Simulation summary

Within r2SCAN meta-GGA, SrNiPb$_2$ (#63) (at 1.5 GPa) is found to have a DOS within ~0.2 eV of E$_F$ of 0.559 states/eV per atom.
Within HSE06 hybrid DFT, La$_4$FeO$_8$ (#65) is found to have a calculated E$_g$ (direct) of 3.39 eV.
Within r2SCAN meta-GGA, CaMgSnO$_4$ (#74) is found to have a B$_0$ of 130 GPa.
Hf$_2$ZrAuN (#123) was studied in r2SCAN meta-GGA, where its CIELAB lightness equals 78, its color coordinate a* equals -2, its CIELAB b* equals -2 and its chroma in the CIE L*a*b* colour space equals 3.